Crystal  Symmetry  Case  Method  Result
Al2 Cu1 La1 Pd1  No. 129  -  DFT-r2SCAN  C11 142 GPa; C12 51.0 GPa; C13 82.8 GPa; C33 113 GPa; C44 48.9 GPa; C66 21.4 GPa
ordered InTe₀.₅S₀.₅  No. 160  -  PET-MAD-S 1.6 (machine-learned potential)  lowest zone-centre optic mode frequency (negative when imaginary) 50.95 cm^-1
Ba2 Bi1 Fe1 S5  No. 62  absolute temperature 600 K  r2SCAN+rVV10  lattice contribution to the thermal conductivity 0.79 W/(m·K); monoisotopic lattice thermal conductivity 0.79 W/(m·K); κ_lat (grain size 100 nm) 0.66 W/(m·K); thermal diffusivity of the lattice 0.51 mm²/s; CV 1.54 MJ/(m³ K); heat-capacity-weighted relative anharmonic linewidth (% of phonon frequency) 5.7
half-Heusler lanthanum platinum bismuthide  -  -  r2SCAN+rVV10  density of electronic states at εF 0.005 per eV per atom
Al1 Cr4 Nb5  No. 123  v_Cr× (site 1 of 2), cell size N_atoms = 40  DFT-r2SCAN  average nearest-neighbor outward relaxation at the defect site -0.035 Å; maximum host-atom displacement 0.043 Å
K2 O8 P2 Zr1  No. 147  -  DFT-r2SCAN  electric field gradient Vzz at K -2.12 ×10²¹ V/m²; EFG asymmetry parameter η at the K site 0.00; abs(CQ) for K 3.10 MHz; maximum potassium nuclear quadrupole resonance (NQR) frequency 1.55 MHz; electric field gradient Vzz at Zr -0.28 ×10²¹ V/m²; EFG asymmetry parameter η at the Zr site 0.00
C28H20Fe2N4O20Sr  P-1  -  DFT-HSE06  theoretical minimum direct band gap 3.50 eV
(010) As2 Cs2 In2 O1 surface  No. 12  film thickness 4.3 Å  DFT-PBEsol  surface formation energy 0.42 J m-2
B3 Cs1 O7 Si1  No. 33  -  DFT-r2SCAN  electron DOS effective mass 0.53 m_0; conduction-band effective DOS at 300 K 9.7e+18 cm⁻³; ΔE to next CB 1.25 eV; effective mass (holes) 6.2 m_0; m*_DOS,h 4.9 m_0; hole effective density of states (Nv) at 300 K 2.7e+20 cm⁻³
Si1 Ta3 Te6  No. 62  -  r2SCAN+rVV10  heat of formation -0.45 eV atom⁻¹
Hg2 S2 Se1 Zn1  No. 5  -  r2SCAN+rVV10  mean atomic volume 22.9 Å³/atom
MgPuF6  Fm-3m  -  DFT-r2SCAN  energy above the convex hull 58 meV atom⁻¹; E_coh 5.09 eV atom⁻¹; density 4.47 g/cc; ΔHf (incl. SOC) -3.835 eV atom⁻¹
As2 Ba1 Co1 Zn1  No. 74  double counting: fixed, bands: r2scan, kelvin: 600  r2SCAN+DMFT at 600 K with a fixed double counting  magnetic-ion contribution to the states at the poorer edge of the DMFT gap (0 if there is no gap or a wide band sets it) 0.00 %
Fe7 Hf2  No. 12  -  DFT-r2SCAN  density 10.1 g/cc
Cu1 Pt2 W1  No. 123  -  DFT-r2SCAN  density of electronic states at εF 0.46 per eV per atom
(110) Cs2 F6 Fe1 K1 surface  No. 225  -  DFT-r2SCAN  surface formation energy 0.39 J m-2
Al2 As2 Sr1  No. 10  -  DFT-r2SCAN  per-atom electron population of the occupied Al(3p) states 1.9; per-atom electron population of the occupied As(4s) states 1.5; DOS-weighted average of E − E_VBM over occupied As 4s states -11.23 eV; per-atom electron population of the occupied As(4p) states 4.2; DOS-weighted average of E − E_VBM over occupied As 4p states -3.04 eV
CrTe5  P2/m  -  r2SCAN+rVV10  mean atomic volume 29.2 Å³/atom
Th2Zn17-type Pr₂Fe₁₇  No. 166  -  DFT-r2SCAN  imaginary part of the interband dielectric function at 0.5 eV 89; imaginary part of the interband dielectric function at 0.75 eV 58; imaginary part of the interband dielectric function at 1 eV 36; imaginary part of the interband dielectric function at 1.25 eV 28; imaginary part of the interband dielectric function at 1.5 eV 24; imaginary part of the interband dielectric function at 2 eV 20
B1 Nb1 Ni2 O6  No. 62  absolute temperature 300 K  r2SCAN+U  κL along a in a single 100 nm grain 5.3 W/(m·K); intragranular κ_lat along the b axis (grain size 100 nm) 5.1 W/(m·K); lattice thermal conductivity κL of an individual 100 nm crystallite along the c axis 6.0 W/(m·K)
Fe2 O11 V3 Zn1  No. 2  -  DFT-HSE06  maximum absolute site-projected moment within Fe spheres 3.90 Bohr magnetons; maximum absolute site-projected moment within O spheres 0.11 Bohr magnetons
Ga1 In1 La2 Ni4  No. 164  -  DFT-r2SCAN  optical absorption per unit volume of a small spherical particle in water between 400 and 700 nm 21 μm²/μm³; optical absorption per unit volume of a small spherical particle in water between 700 and 1350 nm 6.5 μm²/μm³
AgInSeS  Cc  N on Se's site  r2SCAN+rVV10 with HSE06 band edges  PL FWHM (300 K, electron capture, initial charge 0) 0.22 eV
Br8 Co2 Cs1 Pb1  No. 148  -  r2SCAN+U+rVV10  per-atom electron population of the occupied Cs(5p) states 6.0; band center ε_5p − EF of occupied Cs states -6.78 eV; per-atom electron population of the occupied Pb(6s) states 1.8; band center ε_6s − EF of occupied Pb states -7.02 eV; per-atom electron population of the occupied Pb(6p) states 1.5; per-atom electron population of the occupied Co(3d) states 7.3